## trigonal Ta₉IrSb₂ (P3̄)
r2SCAN+rVV10 results
conventional cell volume (24 atoms): 426.0 Å³

## TaRhGe (F-43m)
MS2 results
conventional cell volume: 206.8 Å³
number of formula units Z: 4

## orthorhombic MgAl₂SiC₃ (Pnma)
r2SCAN results
conventional cell volume: 306.9 Å³
number of atoms in the cell: 28
volume per atom: 10.96 Å³

## Ca3Au2In3 (P-62m)
r2SCAN results
conventional cell volume (8 atoms): 203.0 Å³
volume per atom: 25.37 Å³

## NaCa2RuO6 (P21/c)
r2SCAN results
conventional cell volume: 245.0 Å³
number of formula units Z: 2

## trigonal CdAl₂HfS₆ (P3̄m1)
r2SCAN+rVV10 results
conventional cell volume (10 atoms): 216.9 Å³
volume per atom: 21.69 Å³

## Ta22Cd5C22 (I4/mmm)
r2SCAN results
conventional cell volume (98 atoms): 1201 Å³
volume per atom: 12.26 Å³

## monoclinic Ti₂TaNbV₂N₆ (C2)
PET-OMAD-S (machine-learned potential) results
conventional cell volume: 227.1 Å³
number of formula units Z: 2

## trigonal Cd₆SeS₂Te₃ (P31m)
SevenNet-0 (machine-learned potential) results
conventional cell volume (Z = 1): 380.9 Å³

## tetragonal ZrIn₂ (I4₁/amd)
r2SCAN results
conventional cell volume: 531.4 Å³
number of formula units Z: 8

## orthorhombic Nb₂Co₂GeTi (Pmc2₁)
r2SCAN results
conventional cell volume: 173.7 Å³
number of atoms in the cell: 12

## rhombohedral Fe₆AlSi (R3̄m)
r2SCAN results
conventional cell volume (hexagonal axes): 277.7 Å³
number of atoms in the cell: 24